cubic MnGaCr4S8 (F-43m, no. 216) by r2SCAN meta-GGA -> elastic shear modulus 39.3 GPa, modulus of elasticity 102 GPa, Poisson ratio (ν) 0.30, mass per unit volume 3.84 g cm⁻³, B 84.8 GPa, A^U 0.24
triclinic CaSc2MoO6 (P1, no. 1) by r²SCAN+U -> elastic shear modulus 70.3 GPa, modulus of elasticity 185 GPa, Poisson ratio (ν) 0.31, mass per unit volume 4.35 g cm⁻³, B 163 GPa, A^U 0.17
hexagonal NaSrPO4 (P6_1, no. 169) by r2SCAN meta-GGA -> elastic shear modulus 33 GPa, modulus of elasticity 83 GPa
NaFe3Pt2O9 (P63/mcm) by r²SCAN+U -> elastic shear modulus 72 GPa, modulus of elasticity 192 GPa
Tm2Si2O7 (P-1) by r2SCAN meta-GGA -> elastic shear modulus 58.8 GPa, modulus of elasticity 155 GPa, Poisson ratio (ν) 0.31, mass per unit volume 6.63 g cm⁻³, B 132 GPa, A^U 1.4; vs experimental value: Tm2Si2O7 (type C (monoclinic), C2/m): density = 5.91 g/cm³ (powder, X-ray density)
cubic Na8SnSb4 (Fd-3m, no. 227) by r²SCAN+rVV10 -> elastic shear modulus 10.3 GPa, modulus of elasticity 26.7 GPa, Poisson ratio (ν) 0.29, mass per unit volume 3.29 g cm⁻³, B 21.6 GPa, A^U 0.65
monoclinic Ca4Cu (C2/m, no. 12) by r2SCAN meta-GGA -> elastic shear modulus 7.5 GPa, modulus of elasticity 20.0 GPa, Poisson ratio (ν) 0.34, mass per unit volume 2.13 g cm⁻³, B 20.7 GPa, A^U 3.1
monoclinic BiInS2 (C2/m, no. 12) by r²SCAN+rVV10 -> elastic shear modulus 14.5 GPa, modulus of elasticity 39.7 GPa, Poisson ratio (ν) 0.36, mass per unit volume 6.05 g cm⁻³, B 45.4 GPa, A^U 13
triclinic Sn2B2O5 (P1, no. 1) by r2SCAN meta-GGA -> elastic shear modulus 32.5 GPa, modulus of elasticity 80.3 GPa, Poisson ratio (ν) 0.24, mass per unit volume 4.81 g cm⁻³, B 47.5 GPa, A^U 2.2
MgZn3Ti4O12 (R3) by r2SCAN meta-GGA -> elastic shear modulus 80 GPa, modulus of elasticity 212 GPa
monoclinic Ca3Zn4Sn2 (C2/m, no. 12) by r2SCAN meta-GGA -> elastic shear modulus 32.9 GPa, modulus of elasticity 78.8 GPa, Poisson ratio (ν) 0.20, mass per unit volume 4.93 g cm⁻³, B 35.7 GPa, A^U 2.3
AgAsS2O8 (R-3) by r2SCAN meta-GGA -> elastic shear modulus 22.1 GPa, modulus of elasticity 56.9 GPa, Poisson ratio (ν) 0.29, mass per unit volume 4.24 g cm⁻³, B 40.6 GPa, A^U 0.82
monoclinic BaCaLa2Te4 (P2/m, no. 10) by r²SCAN+rVV10 -> elastic shear modulus 24.8 GPa, modulus of elasticity 63.2 GPa, Poisson ratio (ν) 0.28, mass per unit volume 5.67 g cm⁻³, B 47.1 GPa, A^U 2.6
monoclinic CaCo3O(PO4)3 (P2_1/m, no. 11) by r²SCAN+U -> elastic shear modulus 36 GPa, modulus of elasticity 97 GPa
V4GaC2S (P-6m2) by r2SCAN meta-GGA -> elastic shear modulus 128 GPa, modulus of elasticity 314 GPa, Poisson ratio (ν) 0.23, mass per unit volume 5.95 g cm⁻³, B 194 GPa, A^U 0.23
monoclinic Sc5Rh (C2/m, no. 12) by r2SCAN meta-GGA -> elastic shear modulus 37.8 GPa, modulus of elasticity 95.8 GPa, Poisson ratio (ν) 0.27, mass per unit volume 4.10 g cm⁻³, B 67.7 GPa, A^U 0.36